{"compound": "SrPdGa3", "space_group": "#63", "method": "DFT-r2SCAN", "elastic shear modulus [GPa]": 41.2, "Young's modulus E [GPa]": 104, "Poisson ratio": 0.27, "calculated density [g cm⁻³]": 6.65, "bulk modulus [GPa]": 74.9, "universal anisotropy": 0.25}